DFT results

[PBEsol] Sr4SO3 in P-43m, cubic: formation energy = -2.39 eV atom⁻¹
[LAK] LiZrPtIn in P4/nmm (remark: doubtful: it includes the strain energy of another functional's geometry): formation energy = -0.71 eV atom⁻¹